Simulation summary

Task: estimate the PBEsol result for the CsCl-type AgSc (110) surface (7.2 Å slab).
Answer: work function 3.59 eV

Task: estimate the PBEsol result for the (110) surface of Ti2NbIn (P4/mmm) (4.7 Å film).
Answer: work function 4.37 eV

Task: estimate the r²SCAN result for the ScGeSe (101) surface (P4/nmm) (terminated by Se over Ge).
Answer: work function 4.67 eV

Task: estimate the r²SCAN result for the AlZrCo<sub>2</sub> (100) surface (Fm-3m) (terminated by ZrAl over 2 Co).
Answer: work function 3.45 eV

Task: estimate the HSE06 result for the AlMo (110) surface (Fd-3m) (4.4 Å slab).
Answer: work function 4.56 eV

Task: estimate the r²SCAN result for the (111) surface of Ba6In2O (Fm-3m) (ending in Ba3In over O).
Answer: work function 2.78 eV

Task: estimate the r²SCAN result for the In<sub>4</sub>IrBa (101) surface (Pmma) (terminated by Ba over In).
Answer: work function 2.99 eV

Task: estimate the r²SCAN result for the Ni<sub>3</sub>Ge (101) surface (I4/mmm) (terminated by Ni over Ni and Ni).
Answer: work function 4.68 eV

Task: estimate the r²SCAN result for the (101) surface of Co4NiIr5 (P2/c).
Answer: work function 5.16 eV

Q: What does PBEsol give for a sheet of TiS2 (remark: doubtful)?
A: The work function is 5.74 eV.

Q: What does r²SCAN give for the GaNi<sub>2</sub> (11-20) surface (P6<sub>3</sub>/mmc) (terminated by GaNi2 over GaNi2)?
A: The work function is 4.91 eV.

Task: estimate the r²SCAN result for the (01-11) surface of MnFe4Ga (P-3m1).
Answer: work function 3.92 eV

Task: estimate the r2SCAN+rVV10 result for the Bi<sub>3</sub>In<sub>3</sub>Sr<sub>2</sub> (001) surface (Pmmm) (terminated by a half layer of InBi over In).
Answer: work function 4.48 eV

Q: What does HSE06 give for a (100)-oriented film of Al<sub>2</sub>GaV<sub>5</sub> (~9 Å thick ({110} of the parent tetragonal lattice), outermost Al replaced by In)?
A: The work function is 4.46 eV.

Task: estimate the BEEF-vdW result for the NiLaSiN (100) surface (P4/nmm) (9.5 Å slab).
Answer: work function 3.37 eV

Task: estimate the r²SCAN result for a (10-10) film of Ca3PtAl3Sn2 (about 12 Å thick (on the ordered crystal's own axes), with Li for the outermost Ca).
Answer: work function 4.28 eV

Task: estimate the r²SCAN result for the (101) surface of Ni12P5 (I4/m) (ending in P over Ni).
Answer: work function 4.95 eV

Q: What does r²SCAN give for the SnZnRhRu (111) surface (F-43m) (terminated by a half layer of Rh over Zn)?
A: The work function is 4.63 eV.

Task: estimate the r²SCAN result for the CuGeAsS (01-12) surface (R3m) (terminated by Cu over Ge).
Answer: work function 5.07 eV

Q: What does r²SCAN give for the SnRh<sub>2</sub>Mg (331) surface (Fm-3m)?
A: The work function is 4.15 eV.

Task: estimate the BEEF-vdW result for the Sn<sub>6</sub>Cu<sub>5</sub>Co (11-20) surface (R-3) (7.0 Å slab).
Answer: work function 4.38 eV

Task: estimate the r²SCAN result for the (001) surface of CaNiAl6 (P4/mmm) (ending in half a plane of Ca over Al).
Answer: work function 3.42 eV

Q: What does r²SCAN give for the Al<sub>2</sub>NiFe (001) surface (P4/mmm) (terminated by FeNi over 2 Al)?
A: The work function is 4.30 eV.

Task: estimate the r²SCAN result for the Mo<sub>5</sub>Ge<sub>3</sub> (001) surface (I4/mcm).
Answer: work function 4.32 eV

Q: What does PBEsol give for the NiPdY<sub>4</sub> (001) surface (C2/c) (5.1 Å slab)?
A: The work function is 2.95 eV.

Q: What does PBEsol give for a (100)-oriented film of Ni<sub>2</sub>YSb<sub>2</sub> (ca. 9 Å thick, in the ordered crystal's own setting, outermost Ni sites occupied by Cu)?
A: The work function is 4.27 eV.

Task: estimate the r²SCAN result for the (10-11) surface of Ga2Hf5N3 (R-3m) (ending in Hf over N, Ga, Hf and Hf).
Answer: work function 3.57 eV

Task: estimate the r²SCAN result for the (0001) surface of Hf2Zr2HgC3Bi2 (P-3m1).
Answer: work function 4.47 eV

Task: estimate the r²SCAN result for the Al<sub>12</sub>Si (110) surface (Im-3) (terminated by Si over Al).
Answer: work function 4.21 eV

Q: What does r²SCAN give for the AgPd (20-21) surface (P6<sub>3</sub>/mmc)?
A: The work function is 4.72 eV.

Task: estimate the PBEsol result for the AlPt<sub>5</sub>Zr (001) surface (P4/mmm).
Answer: work function 4.57 eV

Q: What does r²SCAN give for the (103) surface of CoPd2Pt2 (I4/mmm) (ending in half a plane of Co over Pt)?
A: The work function is 5.01 eV.